{"formula": "GeHf₄Si₃", "sg": "No. 6", "xc": "PBEsol", "energy of formation [eV/atom]": -0.9}
{"formula": "Y5Pb3", "sg": "P63/mcm", "xc": "B3LYP", "energy of formation [eV/atom]": -0.7, "experiment": "formation enthalpy = -535.2 kJ/mol (direct isoperibol calorimetry)"}